First-principles data

- HfNbAsP (P-6m2): PBEsol unit cell volume 139.8 Å³, number of atoms in the cell 8
- Nb2WCo5 (Imm2): MACE-MPA-0 (machine-learned potential) unit cell volume (Z = 2) 208.3 Å³, volume per atom 13.02 Å³
- MnFeAl2Sn2 (P-4m2): MACE-MPA-0 (machine-learned potential) unit cell volume (6 atoms) 105.0 Å³
- chalcopyrite lithium gallium telluride: PBEsol unit cell volume (Z = 4) 469.8 Å³
- B2 CaCd (Pm-3m): LAK unit cell volume (Z = 1) 58.90 Å³
- RbMg2BiTe (Pnma): r²SCAN+rVV10 unit cell volume 695.0 Å³, number of formula units Z 4, volume per atom 34.75 Å³
- C10H15NO2S (P21): r²SCAN+rVV10 unit cell volume 498.2 Å³, number of atoms in the cell 58
- C15 HfZn2: LAK unit cell volume 405.1 Å³, number of atoms in the cell 24